Calculated properties

Within DFT-HSE06, AgAlMg2Te4 [I-42m] is found to have a calculated VBM–CBM gap of 2.62 eV.

Within r2SCAN+U, CaCoO3 [P21/m] is found to have a largest sphere-integrated spin magnetisation of 0.91 Bohr magnetons and an energy by which the best altermagnetic configuration is favored over the best non-altermagnetic one of -1.9 meV per magnetic atom.